First-principles data

Compound & Space group & Method & Remark & Result \\
\hline
Pt₂RhGe & P4/mmm, #123 & DFT (r2SCAN) & - & cell volume (Z = 1) 58.68 Å³; volume per atom 14.67 Å³ \\
MnRuCoGa & R3m, #160 & DFT-PBEsol & doubtful & volume of the conventional unit cell (hexagonal axes) 146.4 Å³; number of formula units Z 3; volume per atom 12.20 Å³ \\
Ca₂SeH₂ & P3̄m1, #164 & DFT (LDA) & - & cell volume 87.01 Å³; number of formula units Z 1 \\
Sb₃AsO₆ & P1̄, #2 & DFT (r2SCAN) & - & unit-cell volume 359.4 Å³; number of formula units Z 2; volume per atom 17.97 Å³ \\
TiB & P4/mmm, #123 & DFT-PBEsol & - & unit cell volume 20.69 Å³; number of atoms in the cell 2 \\
KNaS & Pnma, #62 & DFT (r2SCAN) & - & cell volume V 299.4 Å³; number of atoms in the cell 12 \\
BaGaN & C2/m & hybrid DFT (HSE06) & - & unit cell volume (12 atoms) 286.0 Å³ \\
TiPt₂Al & Fm3̄m, #225 & DFT-PBEsol & - & unit-cell volume 240.0 Å³; number of atoms in the cell 16 \\
W12TaMo & P-1 & DFT-PBEsol & - & unit cell volume (14 atoms) 220.8 Å³; volume per atom 15.77 Å³ \\
Cu₈Ga₇RhO₁₆ & P1, #1 & DFT (r2SCAN) & - & cell volume 377.3 Å³; number of atoms in the cell 32; volume per atom 11.79 Å³ \\
InAlTe₃ & Pm3̄m, #221 & DFT-PBEsol & - & unit cell volume (Z = 1) 150.2 Å³; volume per atom 30.05 Å³ \\
Ba₅Bi₂O₂ & P4/mmm, #123 & WC & - & volume of the conventional unit cell 300.5 Å³; number of formula units Z 1; volume per atom 33.39 Å³ \\
Y2Co5Zn5 & Pmmm & DFT (r2SCAN) & - & cell volume (12 atoms) 180.1 Å³ \\
NaLa2Ti6Bi10 & Fmmm & r2SCAN+rVV10 & - & cell volume V (Z = 4) 2044 Å³ \\
AgCuIn₂S₄ & Ama2, #40 & DFT (r2SCAN) & - & conventional cell volume (Z = 4) 729.5 Å³; volume per atom 22.80 Å³ \\
Nb2Ru4Mo3 & P-3m1 & r2SCAN+SOC & - & unit cell volume (Z = 1) 139.1 Å³ \\
Ta₂Si₄C₇ & P3̄m1, #164 & DFT-PBE & - & cell volume 142.0 Å³; number of formula units Z 1 \\
Sc₄AsS₃ & I4/mmm, #139 & r2SCAN+rVV10 & - & unit cell volume 292.0 Å³; number of atoms in the cell 16; volume per atom 18.25 Å³ \\
Zr2VCo2Cu & P21/m & DFT (r2SCAN) & - & cell volume V (12 atoms) 174.3 Å³ \\
Lu₄Co₂Sn₅ & C2/m, #12 & hybrid DFT (HSE06) & - & conventional cell volume 487.8 Å³; number of atoms in the cell 22 \\
TiTaC₂ & R3̄m, #166 & DFT-PBEsol & - & cell volume V (hexagonal axes, Z = 3) 125.3 Å³ \\
Hg₂SnGeP₄ & I4̄, #82 & DFT (r2SCAN) & - & cell volume V (16 atoms) 382.3 Å³; volume per atom 23.90 Å³ \\
Mg₂Rh₂AgCd & P3̄m1, #164 & DFT-PBE & - & unit-cell volume 98.94 Å³; number of formula units Z 1; volume per atom 16.49 Å³ \\
CoPd₅C₂ & C2, #5 & DFT (r2SCAN) & - & volume of the conventional unit cell (16 atoms) 200.0 Å³ \\
TiSiO₄ & I4₁/amd, #141 & DFT (r2SCAN) & - & volume of the conventional unit cell (Z = 4) 232.3 Å³ \\
Cd₂MgZn₃O₆ & Cm, #8 & MACE-MPA-0 (machine-learned potential) & - & volume of the conventional unit cell 327.9 Å³; number of formula units Z 2; volume per atom 13.66 Å³ \\
Ti₂VS₂Se₄ & P3m1, #156 & r2SCAN+D3(BJ) & - & unit-cell volume (Z = 1) 189.8 Å³ \\
Be2Zn2S3Se & P3m1 & DFT-PBEsol & - & cell volume V 139.2 Å³; number of formula units Z 1; volume per atom 17.40 Å³ \\
V₆FeIr & Pm3̄, #200 & DFT (r2SCAN) & - & conventional cell volume 103.2 Å³; number of atoms in the cell 8 \\
Hf₅AlC₂ & P6̄m2, #187 & DFT-PBEsol & - & unit cell volume (8 atoms) 134.8 Å³ \\
AlSbI₅ & C2, #5 & r2SCAN+rVV10 & - & cell volume V 1219 Å³; number of formula units Z 4 \\
TaTiW₂ & P2/m, #10 & DFT (r2SCAN) & - & unit cell volume (Z = 1) 65.68 Å³; volume per atom 16.42 Å³ \\